Calculated properties

InxGa1−xN (x = 0.25)/InxAl1−xN (x = 0.375) interface on a (0001) ZnO substrate; HSE06 with spin–orbit coupling; calculated band gap of the first layer 2.291 eV; calculated band gap of the second layer 2.837 eV
KBiP2S6 in P21, at 300 K; DFT (r2SCAN); percentage ratio of third-order to harmonic forces under classical thermal sampling 16; percent of heat-carrying phonon scattering due to four-phonon processes 12; 100 × κC/(κP + κC) 28
Ba1 O12 P2 W2 in P21/c; hybrid DFT (HSE06); calculated band gap 5.3 eV
Po2 V1 in C2/m; r2SCAN+rVV10; ΔEf -0.2 eV/atom
F3 K1 O1 V1 in Pnma; r2SCAN+U; lattice vibrational free energy at 50 K 55 meV per atom; lattice vibrational free energy at 100 K 52 meV per atom; lattice vibrational free energy at 200 K 39 meV per atom; lattice vibrational free energy at 298 K 17 meV per atom; lattice vibrational free energy at 600 K -88 meV per atom; lattice vibrational free energy at 1000 K -284 meV per atom
Na2Ge2O5 in P21/c; HSEsol; ΔEf -1.9 eV/atom
BaHf4Te8 in R-3m; r2SCAN+rVV10; shear modulus μ 18.7 GPa; Young's modulus E 46.2 GPa; negative ratio of transverse to axial strain 0.23; ρ 6.76 g/cm^3; K 26.6 GPa; A^U 1.7
Sr2CuAsN in P21/m; DFT (r2SCAN); R at λ = 450 nm 30 %; R at λ = 550 nm 31 %; R at λ = 633 nm 35 %; R at λ = 650 nm 35 %
amorphous Si60C27N13 at 2.200 g/cm³; r2SCAN+rVV10 (remark: a learned potential made the glass); vibrational specific heat (harmonic, T = 100 K) 0.230 J/g·K; vibrational specific heat (harmonic, T = 150 K) 0.403 J/g·K; vibrational specific heat (harmonic, T = 200 K) 0.549 J/g·K; vibrational specific heat (harmonic, T = 250 K) 0.666 J/g·K; vibrational specific heat (harmonic, T = 300 K) 0.757 J/g·K; vibrational specific heat (harmonic, T = 400 K) 0.881 J/g·K
BaY2Si2O7F2 in P-1, V on Y's site; DD-RSH-CAM; double donor level (1+/2+) below Ec 8.61 eV; donor level (0/1+) above Ev 2.63 eV; donor level (0/1+) below Ec 6.41 eV; acceptor level (1-/0) above Ev 5.17 eV; acceptor level (1-/0) below Ec 3.87 eV
B4 Ca1 Ir4 in P42/nmc; DFT (r2SCAN); electric field gradient Vzz at Ca -3.10 ×10²¹ V/m²; Ca quadrupolar asymmetry parameter ηQ 0.00; modulus of the calcium nuclear quadrupole coupling e²Qq/h 3.06 MHz; highest ν_NQR(Ca) 0.655 MHz; electric field gradient Vzz at B 0.52 ×10²¹ V/m²
Ag2 Se2 Sn1 Te1 in Cmc21, n-type carriers; r2SCAN with spin–orbit coupling (remark: The undoped crystal's own electrons and holes change the coefficient by 10 μV/K or more up to 10¹⁸ per cm³ at 600 K and up to 10¹⁹ at 900 K, and the second set's often at heavier doping and lower temperature too. Those values hang on the gap, and on giving electrons and holes the same relaxation time. r2SCAN usually makes a gap too narrow. HSE06 gives these bands a gap of 0.63 eV); Seebeck coefficient α for a doping density of 1e+18/cm³ at 300 K -139 uV/K; Seebeck coefficient α for a doping density of 1e+19/cm³ at 300 K -52 uV/K
Hg1 O2 in C2/m; r2SCAN+rVV10; Hg a-axis RMS displacement at 298 K 0.149 Å; rms displacement of Hg along the b axis at 298 K 0.137 Å; rms thermal displacement of Hg atoms parallel to c at 298 K 0.141 Å; O a-axis RMS displacement at 298 K 0.145 Å; rms displacement of O along the b axis at 298 K 0.187 Å; rms thermal displacement of O atoms parallel to c at 298 K 0.137 Å
Cd1 Po1 in F-43m; HSE06+D3; calculated smallest direct gap 0.27 eV; calculated Eg^SOC 0.00 eV; ρ 7.34 g/cm^3; energy relative to competing phases -139 meV per atom [experiment: density 7.2 g/cm³ (sphalerite)]
Ca2AgFeO3Se in P4/nmm, (102) surface, ending in half a plane of O over Fe, half a plane of O and Ca, from the bulk band edges; DFT (r2SCAN); surface electron affinity (EA) 2.9 eV
CsDyS2 in R-3m, holes; hybrid DFT (HSE06); Seebeck coefficient α for a doping density of 1e+18/cm³ at 600 K 677 uV/K; Seebeck coefficient α for a doping density of 1e+19/cm³ at 600 K 479 uV/K; Seebeck coefficient α for a doping density of 1e+20/cm³ at 600 K 286 uV/K; Seebeck coefficient α for a doping density of 1e+21/cm³ at 600 K 133 uV/K